First-principles data

According to r2SCAN meta-GGA, hexagonal calcium magnesium zinc germanide (Ca2Mg3Zn3Ge3) (P-62m, No. 189) has an energy above the hull (EAH) of 19 meV/atom, a cohesive energy per atom of 2.76 eV per atom, a total density of states (TDOS) at EF of 0.22 per eV per atom, an unenhanced Sommerfeld coefficient γ of 5.7 mJ/(mol K²) and a theoretical density of 4.18 g/cc.

At the r2SCAN meta-GGA level, monoclinic intermetallic Ca3ZnIn3 (C2/m, No. 12) shows an energy above the hull (EAH) of 39 meV/atom, a cohesive energy per atom of 2.63 eV per atom, a total density of states (TDOS) at EF of 0.53 per eV per atom, an unenhanced Sommerfeld coefficient γ of 8.75 mJ/(mol K²) and a theoretical density of 4.49 g/cc.

At the r2SCAN meta-GGA level, Tc2H (P-3m1) shows an energy above the hull (EAH) of 0.0 meV/atom, a cohesive energy per atom of 5.04 eV per atom, a total density of states (TDOS) at EF of 0.52 per eV per atom, an unenhanced Sommerfeld coefficient γ of 3.66 mJ/(mol K²) and a theoretical density of 10.81 g/cc.

At the r2SCAN meta-GGA level, tetragonal intermetallic BaAg6Sn2 (P4/mmm, No. 123) shows an energy above the hull (EAH) of 34 meV/atom, a cohesive energy per atom of 3.07 eV per atom, a total density of states (TDOS) at EF of 0.29 per eV per atom, an unenhanced Sommerfeld coefficient γ of 6.12 mJ/(mol K²), a theoretical density of 8.25 g/cc and an energy of formation including the spin-orbit interaction of -0.205 eV per atom.

According to r2SCAN meta-GGA, monoclinic intermetallic Sc6CuZn3 (P21/m, No. 11) has an energy above the hull (EAH) of 55 meV/atom, a cohesive energy per atom of 3.51 eV per atom, a total density of states (TDOS) at EF of 0.77 per eV per atom, an unenhanced Sommerfeld coefficient γ of 18.2 mJ/(mol K²) and a theoretical density of 4.54 g/cc.

According to r2SCAN meta-GGA, orthorhombic intermetallic YPd (Pnma, No. 62) has an energy above the hull (EAH) of 0.0 meV/atom, a cohesive energy per atom of 5.03 eV per atom, a total density of states (TDOS) at EF of 0.66 per eV per atom, an unenhanced Sommerfeld coefficient γ of 3.08 mJ/(mol K²) and a theoretical density of 7.29 g/cc.

At the r2SCAN meta-GGA level, tetragonal ErNi2B2C (I4/mmm, No. 139) shows an energy above the hull (EAH) of 0.0 meV/atom, a total density of states (TDOS) at EF of 0.55 per eV per atom, an unenhanced Sommerfeld coefficient γ of 7.80 mJ/(mol K²) and a theoretical density of 8.34 g/cc.

According to r2SCAN meta-GGA, Sr3Mn4Ge4 (I-43m) has an energy above the hull (EAH) of 80 meV/atom, a cohesive energy per atom of 3.54 eV per atom, a total density of states (TDOS) at EF of 0.15 per eV per atom, an unenhanced Sommerfeld coefficient γ of 3.8 mJ/(mol K²) and a theoretical density of 5.16 g/cc.

At the r2SCAN meta-GGA level, orthorhombic ordered BaGa1.5Al0.5 (Fmmm, No. 69) shows an energy above the hull (EAH) of 13 meV/atom, a cohesive energy per atom of 3.20 eV per atom, a total density of states (TDOS) at EF of 0.59 per eV per atom, an unenhanced Sommerfeld coefficient γ of 4.17 mJ/(mol K²) and a theoretical density of 4.80 g/cc.

According to r2SCAN meta-GGA, orthorhombic intermetallic MgPtZn2 (Pnma, No. 62) has an energy above the hull (EAH) of 23 meV/atom, a cohesive energy per atom of 3.11 eV per atom, a total density of states (TDOS) at EF of 0.35 per eV per atom, an unenhanced Sommerfeld coefficient γ of 3.28 mJ/(mol K²), a theoretical density of 8.64 g/cc and an energy of formation including the spin-orbit interaction of -0.512 eV per atom.

At the r2SCAN meta-GGA level, orthorhombic lanthanum gallium germanide (La2Ga3Ge4) (Cmce, No. 64) shows an energy above the hull (EAH) of 86 meV/atom, a cohesive energy per atom of 4.04 eV per atom, a total density of states (TDOS) at EF of 0.25 per eV per atom, an unenhanced Sommerfeld coefficient γ of 5.31 mJ/(mol K²) and a theoretical density of 6.76 g/cc.

At the r2SCAN meta-GGA level, trigonal intermetallic Mg6RhPt2 (P-3m1, No. 164) shows an energy above the hull (EAH) of 53 meV/atom, a cohesive energy per atom of 3.59 eV per atom, a total density of states (TDOS) at EF of 0.42 per eV per atom, an unenhanced Sommerfeld coefficient γ of 8.82 mJ/(mol K²), a theoretical density of 7.03 g/cc and an energy of formation including the spin-orbit interaction of -0.567 eV per atom.

At the r2SCAN meta-GGA level, orthorhombic zirconium cobalt arsenide (Zr2CoAs) (Amm2, No. 38) shows an energy above the hull (EAH) of 39 meV/atom, a cohesive energy per atom of 5.55 eV per atom, a total density of states (TDOS) at EF of 0.45 per eV per atom, an unenhanced Sommerfeld coefficient γ of 4.24 mJ/(mol K²) and a theoretical density of 7.37 g/cc.

At the r²SCAN+U level, triclinic cesium nickel technetium oxide (CsNiTc2O8) (P-1, No. 2) shows an energy above the hull (EAH) of 61 meV/atom, a total density of states (TDOS) at EF of 0.38 per eV per atom, an unenhanced Sommerfeld coefficient γ of 10.8 mJ/(mol K²) and a theoretical density of 4.03 g/cc.

According to r2SCAN meta-GGA, orthorhombic intermetallic Ru6ZnAl5 (Immm, No. 71) has an energy above the hull (EAH) of 46 meV/atom, a cohesive energy per atom of 5.33 eV per atom, a total density of states (TDOS) at EF of 0.87 per eV per atom, an unenhanced Sommerfeld coefficient γ of 24.6 mJ/(mol K²) and a theoretical density of 8.41 g/cc.

According to r2SCAN meta-GGA, monoclinic titanium vanadium indium carbide (Ti4V2In3C3) (C2/c, No. 15) has an energy above the hull (EAH) of 0.0 meV/atom, a cohesive energy per atom of 5.52 eV per atom, a total density of states (TDOS) at EF of 0.46 per eV per atom, an unenhanced Sommerfeld coefficient γ of 13.1 mJ/(mol K²) and a theoretical density of 6.49 g/cc.